DFT results

When SrCaMgCl$_{6}$ (P$\bar{3}$1c, no. 163) is calculated with r2SCAN+rVV10, the field gradient Vzz (Cl) is -5.01 ×10²¹ V/m², the field gradient's asymmetry (Cl) is 0.78, the quadrupole coupling size (Cl) is 9.90 MHz and the highest NQR line (Cl) is 5.42 MHz.

We ran LDA on Ir$_{3}$RuSe$_{8}$ (R$\bar{3}$, no. 148) (remark: doubtful: it includes the strain energy of another functional's geometry) and found that its formation energy is -0.26 eV/atom.